compound & space group & case & method & remark & result \\
\hline
Ca4GeSi3N8 & P-4 & - & DFT (r2SCAN) & - & ρ 3.63 g/cm3; decomposition energy (negative if stable) 20 meV per atom; E$_{coh}$ 5.30 eV atom⁻¹ \\
trigonal NiCaNa & P$\bar{3}$m1 & - & DFT (r2SCAN) & - & Ca 3d PDOS at E$_F$ (states/eV/Ca atom) 0.32; Ni 3d PDOS at E$_F$ (states/eV/Ni atom) 0.43 \\
trigonal SrRa$_2$S$_3$ & P$\bar{3}$m1 & - & r2SCAN+rVV10 & - & main component V$_{zz}$ of the EFG tensor at Ra -7.69 ×10²¹ V/m²; (V$_{xx}$ − V$_{yy}$)/V$_{zz}$ at the Ra site 0.00; main component V$_{zz}$ of the EFG tensor at Sr 2.18 ×10²¹ V/m²; (V$_{xx}$ − V$_{yy}$)/V$_{zz}$ at the Sr site 0.00; Sr quadrupolar coupling constant C$_Q$ (absolute value) 16.1 MHz; highest zero-field quadrupole resonance frequency of the Sr nuclei 2.68 MHz \\
silver(111) on boron arsenide (111)A, lattice match 3 & - & - & r2SCAN+rVV10 with HSE06 band edges & this method failed a lab check: a barrier's change between two metals on one substrate & n-type Schottky barrier height 1.26 eV; p-type Schottky barrier height 0.494 eV \\
monoclinic ScK$_3$Br$_6$ & P2$_1$/c & - & r2SCAN+rVV10 & - & electron band mass 12.00 m_0 \\
AlAgF6 & R-3 & -2% uniaxial strain along [0001] & DFT (PBEsol) & - & volume 12 Å^3/atom \\
NH4B11O16(OH)2 & C2/c & - & hybrid DFT (HSE06) & - & theoretical bandgap 7.7 eV \\
rhombohedral Ga$_2$Ni$_7$Sc$_3$ & R$\bar{3}$m & - & DFT (r2SCAN) & - & elastic tensor component C$_{11}$ 258 GPa; elastic tensor component C$_{12}$ 97.5 GPa; elastic tensor component C$_{13}$ 97.7 GPa; elastic tensor component C$_{33}$ 289 GPa; elastic tensor component C$_{44}$ 65.3 GPa; elastic tensor component C$_{14}$ 12.7 GPa \\